Simulation summary

- Ni3Au2AgBi2 [Amm2, no. 38]: PET-OMat-S (machine-learned potential) unit cell volume 294.2 Å³, number of atoms in the cell 16
- C3Bi2Se2 [P-3m1]: r2SCAN unit cell volume 314.2 Å³, number of atoms in the cell 14, volume per atom 22.44 Å³
- NaPb2BiTe4 [P2/m]: r²SCAN+rVV10 unit cell volume 262.6 Å³, number of atoms in the cell 8, volume per atom 32.83 Å³
- ordered Si0.125Ge0.875 [P-4m2, no. 115]: r2SCAN unit cell volume 179.4 Å³, number of atoms in the cell 8, volume per atom 22.43 Å³
- MnCoNi2 [F-43m, no. 216]: SevenNet-l3i5 (machine-learned potential) unit cell volume (Z = 4) 176.1 Å³, volume per atom 11.01 Å³
- ordered Si0.5Ge0.5 [Pmma, no. 51]: PET-OMat-S (machine-learned potential) unit cell volume 87.78 Å³, number of atoms in the cell 4, volume per atom 21.95 Å³
- Cd5NiO6 [C2/m]: r²SCAN+rVV10 unit cell volume (Z = 2) 293.2 Å³
- LaScNi2Sn2 [P-3m1, no. 164]: r2SCAN unit cell volume (6 atoms) 125.6 Å³, volume per atom 20.94 Å³
- CaYNO [P4/mmm]: TM unit cell volume 57.20 Å³, number of formula units Z 1
- Dy5Fe2B7 [Cmmm, no. 65]: PBE unit cell volume 432.9 Å³, number of formula units Z 2
- SrCuTeF [P4/nmm, no. 129]: r²SCANh unit cell volume (Z = 2) 165.5 Å³
- HfZr5C3N3 [P3m1, no. 156]: r²SCAN+SOC unit cell volume 149.9 Å³, number of atoms in the cell 12, volume per atom 12.49 Å³
- Na2GeTeO6 [R3]: r²SCAN+rVV10 unit cell volume (hexagonal axes) 354.3 Å³, number of formula units Z 3
- RbCdAs [P4/nmm, no. 129]: r2SCAN unit cell volume 177.6 Å³, number of formula units Z 2
- Cd2In6Sn2AsP9 [P1, no. 1]: r²SCAN+rVV10 unit cell volume 512.4 Å³, number of formula units Z 1, volume per atom 25.62 Å³
- PtNiSi2 [Pmc21, no. 26]: PBE unit cell volume (8 atoms) 110.2 Å³
- NiInSn [F-43m, no. 216]: PET-OMat-S (machine-learned potential) unit cell volume 242.0 Å³, number of formula units Z 4
- Al5As4Sb [I-4m2, no. 119]: PET-OMat-S+D3(BJ) (machine-learned potential) unit cell volume 479.4 Å³, number of formula units Z 2
- MnFePtNi [Pmmm]: PET-OMat-S (machine-learned potential) (remark: not the ground state) unit cell volume 47.64 Å³, number of formula units Z 1, volume per atom 11.91 Å³
- Zr3TiN2 [Amm2, no. 38]: PET-MAD-S 1.6 (machine-learned potential) unit cell volume 181.9 Å³, number of formula units Z 2, volume per atom 15.16 Å³
- La3P2Te [Immm, no. 71]: PBEsol (remark: doubtful: it relaxed to a cell whose proportions differ from the given one's by over 8%) unit cell volume (12 atoms) 343.2 Å³
- SrRu2Ge2 [I4/mmm, no. 139]: MS2 unit cell volume (Z = 2) 190.3 Å³
- Mg2Cd2Hg2TeS5 [C2, no. 5]: HISS unit cell volume (24 atoms) 619.1 Å³
- Bi2O3 [R3m]: r2SCAN unit cell volume (hexagonal axes) 1227 Å³, number of formula units Z 9
- Al7N2P3As2 [Imm2, no. 44]: PET-OMat-S (machine-learned potential) unit cell volume (Z = 2) 502.0 Å³
- ordered Ta0.75Nb0.25P [P3m1, no. 156]: r2SCAN unit cell volume 157.3 Å³, number of atoms in the cell 8
- Au3AsS4 [I-42m, no. 121]: PBEsol unit cell volume (Z = 2) 347.5 Å³, volume per atom 21.72 Å³
- Pt2IrGa [P4/nmm, no. 129]: r2SCAN unit cell volume (Z = 2) 117.4 Å³
- orpiment (As2S3): rVV10 unit cell volume 476.2 Å³, number of atoms in the cell 20, volume per atom 23.81 Å³
- Bi(HSeO3)(SeO3) [Cc]: r²SCAN+rVV10 unit cell volume (40 atoms) 576.8 Å³, volume per atom 14.42 Å³
- AgHg2InSe2S2 [Fmm2, no. 42]: MACE-MPA-0+D3(BJ) (machine-learned potential) unit cell volume (Z = 4) 863.5 Å³, volume per atom 26.98 Å³
- Ba2CdSb2 [Cmc21, no. 36]: PBEsol unit cell volume (Z = 4) 733.0 Å³